- Fm-3m MgO(100) on Fm-3m LaP(100): r²SCAN+rVV10 with HSE06 band edges valence offset (film less substrate) -3.11 eV, conduction offset (film less substrate) 3.51 eV
- P3₁21 BeF₂(101̄0) on P4₂/mnm MnF₂(100): r²SCAN+rVV10 with HSE06 band edges valence offset (film less substrate) -4.14 eV, conduction offset (film less substrate) 2.11 eV
- I4/m Ba₂CaWO₆(110) on I4/mmm Sr₂TiO₄(001): r²SCAN+rVV10 with HSE06 band edges valence offset (film less substrate) -0.32 eV, conduction offset (film less substrate) 0.40 eV
- F4̄3m CdS(100) on C2/m Al₂O₃(100): r²SCAN+rVV10 with HSE06 band edges valence offset (film less substrate) 2.20 eV, conduction offset (film less substrate) -2.33 eV
- Fm-3m NaCl(100) on I-42m Cu2CdSnS4(001): r²SCAN+rVV10 with HSE06 band edges valence offset (film less substrate) -2.62 eV, conduction offset (film less substrate) 2.99 eV
- P4̄m2 Ga₂AsP(001) [zincblende (100)] on F4̄3m ZnSe(100), fit 2: r²SCAN+rVV10 with dielectric-dependent hybrid r²SCAN band edges (remark: not checked against measurements) valence offset (film less substrate) 0.55 eV, conduction offset (film less substrate) -0.35 eV
- R3̄m NaInSe₂(101̄4) on Pmc2₁ ScAlN₂(110) [wurtzite (10-10)]: r²SCAN+rVV10 with HSE06 band edges valence offset (film less substrate) -0.08 eV, conduction offset (film less substrate) -2.50 eV
- Fm3̄m CeO₂(110) on P2₁/m ZrSe₃(001): r²SCAN+rVV10 with HSE06 band edges valence offset (film less substrate) -0.37 eV, conduction offset (film less substrate) 2.16 eV